Calculated properties

With MS2, we obtain for InHF2 (P4/mmm) a unit cell volume of 65.38 Å³ and a number of atoms in the cell of 4.

With r2SCAN+U, we obtain for lithium magnesium chromium oxide (LiMg6CrO8) (P4/mmm) a unit cell volume (Z = 1) of 145.1 Å³.

Calculations on potassium fluorozirconate (K2ZrF6) (P-31m) with SevenNet-l3i5 (machine-learned potential) yield a unit cell volume (Z = 1) of 172.1 Å³.

With DFT-PBE, we obtain for Cd2SeTe (R3m) a unit cell volume (hexagonal axes, 24 atoms) of 790.9 Å³.